Calculated properties

Q: What does HSE06 give for C4H6FKN2O6S (space group P-1)?
A: The high-frequency dielectric constant ε_∞ is 2.40, the RI is 1.55, the birefringence δ is 0.121, the normal-incidence reflectance below the band gap is 0.047 and the clamped-ion polarisability is 16.1 Å³ per formula unit.